Simulation summary

## MnHfF6 (Fm-3m)
r2SCAN+U results
cell volume V: 556.5 Å³
number of formula units Z: 4
volume per atom: 17.39 Å³